Calculated properties

ordered Ba$_{0.5}$Sr$_{0.5}$Te in R-3m, no. 166 | r2SCAN+D3(BJ)-ATM | unit cell volume (hexagonal axes, 12 atoms) 481.7 Å³ | volume per atom 40.14 Å³
VW2Si6 in C222 | r²SCAN | unit cell volume 235.3 Å³ | number of atoms in the cell 18 | volume per atom 13.07 Å³
RbO$_3$ in P2$_1$, no. 4 | MACE-MPA-0 (machine-learned potential) (remark: doubtful: it relaxed to a cell whose proportions differ from the given one's by over 8%) | unit cell volume 156.1 Å³ | number of formula units Z 2
Ga$_2$BP$_3$ in Cm, no. 8 | PBEsol | unit cell volume (Z = 4) 406.0 Å³ | volume per atom 16.92 Å³